Calculated properties

AgAu₂Bi (space group No. 123)
functional: r²SCAN
R at λ = 450 nm: 60 %
R at λ = 550 nm: 63 %
R at λ = 633 nm: 66 %
R at λ = 650 nm: 66 %

Zr₅Ni₄P₄ (space group No. 87)
functional: r²SCAN
R at λ = 450 nm: 42 %
R at λ = 550 nm: 46 %
R at λ = 633 nm: 50 %
R at λ = 650 nm: 50 %

PdPt₄S₈ (space group No. 166)
functional: r²SCAN
R at λ = 450 nm: 42 %
R at λ = 550 nm: 41 %
R at λ = 633 nm: 38 %
R at λ = 650 nm: 38 %

BaNiAl₄ (space group No. 63)
functional: r²SCAN
R at λ = 450 nm: 58 %
R at λ = 550 nm: 61 %
R at λ = 633 nm: 61 %
R at λ = 650 nm: 61 %